Computed values

Within r2SCAN+U, HfNiLa$_2$O$_6$ [P2$_1$/c, monoclinic] is found to have a theoretical electronic band gap of 4.30 eV.
Within HSE06, Zn$_2$Cu$_2$CdSe$_5$ [R3m, rhombohedral] is found to have a theoretical electronic band gap of 0.00 eV.
the Ga$_2$AuPt$_2$ (100) surface [P4/mbm, tetragonal] (t$_{film}$ = 14.8 Å) was studied in r2SCAN+D3(BJ)-ATM, where its theoretical electronic band gap equals 0.00 eV.
C$_{12}$H$_{10}$CuN$_2$O$_6$ [Cc, monoclinic] was studied in HSE06, where its magnitude of the largest Cu magnetic moment within atomic spheres equals 0.75 μ_B.
Within r²SCAN, YTa2N4 [Cmcm] is found to have a volume-specific absorption cross-section σ$_{abs}$/V of a small sphere in H₂O (400–700 nm) of 8.0 μm²/μm³ and a volume-specific absorption cross-section σ$_{abs}$/V of a small sphere in H₂O (700–1350 nm) of 8.0 μm²/μm³.
Ni$_4$Ti$_2$ZrSb$_4$ [I$\bar{4}$2m, tetragonal] was studied in HSE06, where its theoretical electronic band gap equals 0.94 eV.
C$_{18}$H$_{28}$F$_6$O$_6$Zn [P$\bar{1}$, triclinic] was studied in r2SCAN+rVV10 shifted to the HSE06 gap, where its long-wavelength index of refraction equals 1.58, its ion-clamped dielectric constant equals 2.49, its index of refraction at 589 nm equals 1.60, its long-wavelength Δn equals 0.173, its birefringence Δn at 589 nm equals 0.207 and its Abbe number equals 32.
The (111) surface of Sc6Si2C [Fm-3m] (5.0 Å film) was studied in r²SCAN, where its E$_{vac}$ − E$_F$ equals 3.81 eV.